HfZrSnS6 (space group #8) was studied in rVV10, where its unit cell volume equals 420.6 Å³ and its number of atoms in the cell equals 18.
Within r2SCAN, Pb3O4 (space group P42/mbc) is found to have a volume of the unit cell (Z = 4) of 526.7 Å³.
MnIrPtAu (space group Pmmm) was studied in HSE06 (remark: not the ground state), where its volume of the unit cell (4 atoms) equals 61.39 Å³.
Within r2SCAN, Hf2ZrTiO8 (space group Cmmm) is found to have a cell volume V of 288.3 Å³ and a number of atoms in the cell of 24.
KCu2As2 (space group #139) was studied in r2SCAN, where its volume of the unit cell (10 atoms) equals 186.9 Å³.
Within PET-OMat-S (machine-learned potential), RuNi3Ge2Si2 (space group #6) is found to have a volume of the unit cell of 106.5 Å³, a number of atoms in the cell of 8 and a volume per atom of 13.31 Å³.
Within HSE06, Rb2AuBr (space group #160) is found to have a conventional cell volume (hexagonal axes) of 525.9 Å³ and a number of formula units Z of 3.
HoScZn (space group #62) was studied in PBEsol, where its unit cell volume (12 atoms) equals 265.2 Å³ and its volume per atom equals 22.10 Å³.
Within PET-OMat-S (machine-learned potential), Ga4AlB3P8 (space group #25) is found to have a unit-cell volume of 274.1 Å³ and a number of formula units Z of 1.
Within r2SCAN, RhIr2S4 (space group #227) is found to have a unit cell volume (56 atoms) of 963.2 Å³.
Within r2SCAN, BaAuSn (space group #62) is found to have a volume of the conventional unit cell of 346.2 Å³, a number of atoms in the cell of 12 and a volume per atom of 28.85 Å³.
Within rSCAN, Ta2Fe2BiSb (space group #115) is found to have a cell volume V (6 atoms) of 106.6 Å³.
TaZr2TiN4 (space group #123) was studied in RPBE, where its unit cell volume (8 atoms) equals 91.41 Å³ and its volume per atom equals 11.43 Å³.
Within HSE06, ScCdSbTe (space group P3m1) is found to have a unit cell volume of 120.0 Å³ and a number of atoms in the cell of 4.
Sr2ZrHfO6 (space group Amm2) was studied in PET-MAD-S 1.6 (machine-learned potential), where its volume of the unit cell (20 atoms) equals 282.7 Å³.
tetramanganese nitride (space group #221) was studied in SevenNet-l3i5 (machine-learned potential), where its volume of the unit cell equals 52.45 Å³ and its number of formula units Z equals 1.
Mg2Cd2HgTe3Se2 (space group C2) was studied in PBEsol, where its conventional cell volume equals 624.8 Å³, its number of atoms in the cell equals 20 and its volume per atom equals 31.24 Å³.
Hg2Zn3Se3Te2 (space group #8) was studied in PET-OMat-S (machine-learned potential), where its volume of the conventional unit cell equals 571.9 Å³ and its number of formula units Z equals 2.
Within PBEsol, ZrSiC2 (space group P3m1) is found to have a cell volume V of 105.1 Å³, a number of atoms in the cell of 8 and a volume per atom of 13.14 Å³.
SnSeS (space group Imma) was studied in PBE+D3(BJ), where its unit-cell volume (Z = 8) equals 605.6 Å³.
Within PET-OMAD-S+D3(BJ) (machine-learned potential), InSb5Te9 (space group #156) is found to have a cell volume V of 440.4 Å³, a number of formula units Z of 1 and a volume per atom of 29.36 Å³.
Within MEAM (force field), MnFe (space group Pm-3m) is found to have a unit cell volume of 24.03 Å³ and a number of formula units Z of 1.
lithium cuprate (space group #71) was studied in HSE06, where its cell volume equals 97.20 Å³ and its number of formula units Z equals 2.
Within optB88-vdW, NbRu3 (space group #139) is found to have a unit cell volume (Z = 2) of 118.5 Å³.
Within r2SCAN, Y4GeSi3 (space group #25) is found to have a cell volume of 175.8 Å³ and a number of formula units Z of 1.
Within r2SCAN, RhPtCuZn (space group #216) is found to have a unit cell volume of 213.6 Å³ and a number of atoms in the cell of 16.
Within r2SCAN+rVV10, VPdCuP2 (space group #12) is found to have a unit cell volume (20 atoms) of 280.0 Å³.
Within PET-OMat-S (machine-learned potential), SrCoGaO6 (space group #149) is found to have a cell volume (Z = 1) of 120.0 Å³.
Within r2SCAN+rVV10, Sn2SSeTe2 (space group #6) is found to have a cell volume of 171.1 Å³ and a number of formula units Z of 1.
Within PBEsol, Al6N3As2P (space group #157) is found to have a cell volume V of 187.7 Å³ and a number of formula units Z of 1.
KLaTi2O6 (space group #225) was studied in PBEsol, where its volume of the conventional unit cell equals 469.7 Å³ and its number of atoms in the cell equals 40.
TlInBi (space group #44) was studied in r2SCAN, where its unit-cell volume (6 atoms) equals 185.9 Å³.